Calculations on Ho3Ag3Ga8 (space group Immm, orthorhombic) with DFT (r2SCAN) yield an energy above the convex hull of 0.0 meV atom⁻¹, an electronic density of states at the Fermi level N(EF) of 0.20 per eV per atom, a band-structure Sommerfeld coefficient γ_band of 6.4 mJ/(mol K²) and a crystal density of 8.81 g/cm3.
With DFT (r2SCAN), we obtain for Sc3Sn (space group I4/mmm, tetragonal) an energy above the convex hull of 55 meV atom⁻¹, an atomisation energy per atom of 4.29 eV per atom, an electronic density of states at the Fermi level N(EF) of 0.95 per eV per atom, a band-structure Sommerfeld coefficient γ_band of 8.92 mJ/(mol K²), a crystal density of 4.58 g/cm3 and a SOC-corrected formation energy of -0.455 eV per atom.
Calculations on LaCuZn3 (space group P63/mmc, hexagonal) with DFT (r2SCAN) yield an energy above the convex hull of 85 meV atom⁻¹, an atomisation energy per atom of 2.70 eV per atom, an electronic density of states at the Fermi level N(EF) of 0.47 per eV per atom, a band-structure Sommerfeld coefficient γ_band of 5.60 mJ/(mol K²) and a crystal density of 7.10 g/cm3.
Calculations on Sr2MnZn2As2O2 (space group I4/mmm, tetragonal) with DFT (r2SCAN) yield an energy above the convex hull of 10 meV atom⁻¹, an atomisation energy per atom of 3.92 eV per atom, an electronic density of states at the Fermi level N(EF) of 0.06 per eV per atom, a band-structure Sommerfeld coefficient γ_band of 1.35 mJ/(mol K²) and a crystal density of 5.67 g/cm3.
Calculations on HfZrCTe (space group P-6m2, hexagonal) with DFT (r2SCAN) yield an energy above the convex hull of 65 meV atom⁻¹, an atomisation energy per atom of 6.48 eV per atom, an electronic density of states at the Fermi level N(EF) of 0.19 per eV per atom, a band-structure Sommerfeld coefficient γ_band of 1.84 mJ/(mol K²), a crystal density of 9.49 g/cm3 and a SOC-corrected formation energy of -0.993 eV per atom.
With DFT (r2SCAN), we obtain for PbCmV2O8 (space group I-4m2, tetragonal) an energy above the convex hull of 75 meV atom⁻¹, an atomisation energy per atom of 5.74 eV per atom, an electronic density of states at the Fermi level N(EF) of 0.14 per eV per atom, a band-structure Sommerfeld coefficient γ_band of 0.40 ×10⁻⁴ k_B/K per atom, a crystal density of 6.66 g/cm3 and a total moment μ_tot of 6.11 μB per formula unit.
Calculations on Ba2Pt7Al12 (space group P-6, hexagonal) with DFT (r2SCAN) yield an energy above the convex hull of 36 meV atom⁻¹, an atomisation energy per atom of 5.09 eV per atom, an electronic density of states at the Fermi level N(EF) of 0.37 per eV per atom, a band-structure Sommerfeld coefficient γ_band of 18.3 mJ/(mol K²), a crystal density of 8.72 g/cm3 and a SOC-corrected formation energy of -0.935 eV per atom.
With r²SCAN+rVV10, we obtain for La6TeBr8 (space group R-3, rhombohedral) an energy above the convex hull of 69 meV atom⁻¹, an atomisation energy per atom of 4.50 eV per atom, an electronic density of states at the Fermi level N(EF) of 0.50 per eV per atom, a band-structure Sommerfeld coefficient γ_band of 17.5 mJ/(mol K²), a crystal density of 5.47 g/cm3 and a SOC-corrected formation energy of -1.848 eV per atom.
With DFT (r2SCAN), we obtain for Y2ScPd (space group P4/mmm, tetragonal) an energy above the convex hull of 98 meV atom⁻¹, an atomisation energy per atom of 4.49 eV per atom, an electronic density of states at the Fermi level N(EF) of 0.77 per eV per atom, a band-structure Sommerfeld coefficient γ_band of 7.24 mJ/(mol K²) and a crystal density of 5.34 g/cm3.
With DFT (r2SCAN), we obtain for BaMgIrSi (space group P4/nmm) an energy above the convex hull of 104 meV atom⁻¹, an atomisation energy per atom of 4.43 eV per atom, an electronic density of states at the Fermi level N(EF) of 0.36 per eV per atom, a band-structure Sommerfeld coefficient γ_band of 3.44 mJ/(mol K²), a crystal density of 5.77 g/cm3 and a SOC-corrected formation energy of -0.533 eV per atom.
With DFT (r2SCAN), we obtain for Zr2NiZn16 (space group R3m, rhombohedral) an energy above the convex hull of 32 meV atom⁻¹, an atomisation energy per atom of 2.28 eV per atom, an electronic density of states at the Fermi level N(EF) of 0.29 per eV per atom, a band-structure Sommerfeld coefficient γ_band of 13.1 mJ/(mol K²) and a crystal density of 7.78 g/cm3.
Calculations on RhIr5 (space group Cmmm) with DFT (r2SCAN) yield an energy above the convex hull of 1 meV atom⁻¹, an atomisation energy per atom of 6.86 eV per atom, an electronic density of states at the Fermi level N(EF) of 0.89 per eV per atom, a band-structure Sommerfeld coefficient γ_band of 12.54 mJ/(mol K²), a crystal density of 20.86 g/cm3 and a SOC-corrected formation energy of -0.022 eV per atom.
With r²SCAN+rVV10, we obtain for Sr8BiSb5 (space group I-4) an energy above the convex hull of 29 meV atom⁻¹, an atomisation energy per atom of 3.50 eV per atom, an electronic density of states at the Fermi level N(EF) of 0.81 per eV per atom, a band-structure Sommerfeld coefficient γ_band of 26.9 mJ/(mol K²), a crystal density of 5.09 g/cm3 and a SOC-corrected formation energy of -1.219 eV per atom.
Calculations on Sc2NbPd9 (space group P4/mmm, tetragonal) with DFT (r2SCAN) yield an energy above the convex hull of 0.0 meV atom⁻¹, an atomisation energy per atom of 5.03 eV per atom, an electronic density of states at the Fermi level N(EF) of 0.16 per eV per atom, a band-structure Sommerfeld coefficient γ_band of 4.4 mJ/(mol K²) and a crystal density of 10.17 g/cm3.
With DFT (r2SCAN), we obtain for Y3MgCo2 (space group P4/mmm, tetragonal) an energy above the convex hull of 0.0 meV atom⁻¹, an atomisation energy per atom of 4.05 eV per atom, an electronic density of states at the Fermi level N(EF) of 0.44 per eV per atom, a band-structure Sommerfeld coefficient γ_band of 6.24 mJ/(mol K²) and a crystal density of 5.03 g/cm3.
Calculations on Ca2ScPt3Ge4 (space group P-4m2, tetragonal) with DFT (r2SCAN) yield an energy above the convex hull of 105 meV atom⁻¹, an atomisation energy per atom of 4.92 eV per atom, an electronic density of states at the Fermi level N(EF) of 0.47 per eV per atom, a band-structure Sommerfeld coefficient γ_band of 11.2 mJ/(mol K²), a crystal density of 8.50 g/cm3 and a SOC-corrected formation energy of -0.838 eV per atom.